Formula & Space group & Case & Functional & Result \\
\hline
Os4FeGa5 & P4/mmm & - & PBEsol & density of states N(E) averaged over approximately EF ± 0.2 eV 0.839 states/eV per atom; spin polarization P close to the Fermi level -15.90 %; maximum local spin moment 1.034 μ_B \\
Nb2InO6 & C2/m & - & HSE06 & density of states N(E) averaged over approximately EF ± 0.2 eV 0.226 states/eV per atom \\
Pt5In & - & (010)-oriented film, ~8 Å slab cut parallel to {110} of the cubic parent structure, with Rh occupying the outermost Pt sites & HSE06 & density of states N(E) averaged over approximately EF ± 0.2 eV 0.400 states/eV per atom; spin polarization P close to the Fermi level -15.82 %; maximum local spin moment 1.216 μ_B \\
Mn5CoZn4 & P4/mmm & - & r2SCAN & density of states N(E) averaged over approximately EF ± 0.2 eV 0.423 states/eV per atom; spin polarization P close to the Fermi level -25.61 %; modulus of rigidity (Hill average) 58.35 GPa; Hill-averaged Young's modulus 147.1 GPa; c11 146.0 GPa; c12 76.81 GPa \\